When NbCuZn [P-6m2] is calculated with r2SCAN, the volume per atom is 14.4 Å³/atom.
When Sr3Bi2S6 [R-3m] is calculated with MACE-MPA-0+D3(BJ) (machine-learned potential), the volume per atom is 26.4 Å³/atom.
We ran r²SCAN+U on CoGaGeO5 [Pnnm] and found that its volume per atom is 11.7 Å³/atom.
We ran PBEsol on ScPdCu4 [F-43m] and found that its volume per atom is 13.2 Å³/atom.
When GaAl3O6 [Pna21] is calculated with HSE06, the volume per atom is 9.2 Å³/atom.
We ran r2SCAN on ordered Hf2In0.5Al0.5 [Cmmm] and found that its volume per atom is 21.0 Å³/atom.
We ran PBEsol on HfPdNiCu [Pmmm] and found that its volume per atom is 14.0 Å³/atom.
When Y3Mg4Rh4 [Immm] is calculated with r2SCAN, the volume per atom is 20.0 Å³/atom.